According to Boltzmann equation in r2SCAN+U, rhombohedral Mg15Ni14O32 (space group R32, rhombohedral) (temperature: 300) has a mean phonon Γ/ω (r2SCAN+U, 300 K) of 1.3 % and an off-diagonal share of the phonon thermal conductivity at 300 K (Hubbard-corrected r2SCAN) of 11 %.
At the Boltzmann equation in r2SCAN+U level, tetragonal GeV2O6 (space group P4_2/mnm, tetragonal) (temperature: 300) shows a mean phonon Γ/ω (r2SCAN+U, 300 K) of 2.3 % and a wave-like tunneling fraction of the lattice thermal conductivity at 300 K from the Boltzmann transport equation with r2SCAN+U of 7.00 %.